Computed values

| formula | space group | system | functional | remark | formation energy with Fermi level in mid gap [eV] |
|---|---|---|---|---|---|
| barium antimonate (BaSb2O6) | P-31m, no. 162 | V_O center, at the defect's most favorable μ limit | r2SCAN with HSE06 band edges | - | 1.19 |
| AuClO3Se | P-1, no. 2 | Cl_O center, chemical potentials from equilibrium with the compound's decomposition products, position 2i, (x, y, z) = (0.34, 0.65, 0.05) | r2SCAN+rVV10 with HSE06 band edges | further charges may be stable | 0.85 |
| Ga2O7Si2 | P2_1/c, no. 14 | N_O center, 4e site, x = 0.1, y = 0.21, z = 0.31, in the growth limit that most favours the defect | r2SCAN with HSE06 band edges | further charges may be stable | 2.51 |
| half-Heusler BiDyPd | - | V_Dy center, at the defect's most favorable μ limit | r2SCAN with HSE06 band edges | - | 0.88 |